Task: estimate the r²SCAN result for La3ZnAl2 [P4/mmm].
Answer: energy of formation -0.4 eV/atom

Q: What does r²SCAN give for La8O8Te3Se [P4/mmm] (at 600 K)?
A: The median speed (heat carriers along the worst direction) is 1.9 km/s and the median lifetime (heat carriers along the worst direction) is 9.3 ps.

Q: What does GGA-PBEsol give for LiAgMoO4 [I-4, no. 82]?
A: The bulk modulus is 39 GPa.

Q: What does r²SCAN with HSE06 band edges give for CdTe(110) with a TaB2 overlayer (remark: this method failed a lab check: a barrier's change between two contacts on one III–V crystal; this method failed a lab check: a barrier's change between two nitrides or other such compounds on Si or Ge)?
A: The electron barrier is -0.19 eV and the hole barrier is 1.43 eV.

Q: What does r²SCAN give for Ba2TmRuO6 [Fm-3m] (at 300 K)?
A: The frequency below which heat is carried (50%) is 83 cm-1 and the frequency below which heat is carried (90%) is 175 cm-1.

Q: What does r²SCAN+rVV10 give for ErInSnCl6 [P312, no. 149] (remark: 4f levels left out)?
A: The energy above hull is 56 meV/atom, the density is 3.61 g/cm³ and the formation energy with spin-orbit coupling is -1.784 eV/atom.

Q: What does r²SCAN give for V14MoRu [P4/mmm, no. 123]?
A: The states at the Fermi level is 1.32 per eV per atom.

Task: estimate the MN12-SX result for RuGa2 [Fddd, no. 70] (biaxially strained by +1% in the (100) plane).
Answer: calculated smallest direct gap 1.511 eV